Q: What does HSE06 give for ZnBeSe₂ [I4̄2d, #122]?
A: The calculated band gap is 3.6 eV.

Q: What does r²SCAN give for AuScAs₂O₇ [C2, #5]?
A: The bulk over shear modulus is 2.29, the longitudinal sound speed is 5.06 km/s, the transverse sound speed is 2.66 km/s, the mean sound speed is 2.97 km/s, the Debye temperature is 374 K and the minimum lattice thermal conductivity is 1.0 W/(m K).

Task: estimate the HSE06 result for A15 V3Ir [Pm-3n] (+3% uniaxial strain along [001]).
Answer: lowest optical phonon at the zone centre (negative if imaginary) 141.3 cm⁻¹

Task: estimate the r2SCAN + SOC result for Mn₂Ge [P6̄2m, #189].
Answer: magnetic anisotropy constant 0.12 MJ/m³, magnetic anisotropy energy 0.016 meV per magnetic atom, magnetic anisotropy field 0.18 T, magnetic hardness parameter 0.23, bound on the energy product 222 kJ/m³ and spin magnetisation 1.72 T